Task: estimate the Stillinger-Weber (force field) result for Zn4Cd2Te5Se (space group Cm).
Answer: volume 29.1 Å³/atom

Task: estimate the DFT-PBEsol result for hexagonal Sc2WB6 (space group P6/mmm).
Answer: volume 9.1 Å³/atom

Q: What does DFT-r2SCAN give for ScZrCo2 (space group Fm-3m)?
A: The volume is 16.0 Å³/atom.

Task: estimate the DFT-r2SCAN result for orthorhombic YCu2Zn (space group Pnma).
Answer: volume 16.6 Å³/atom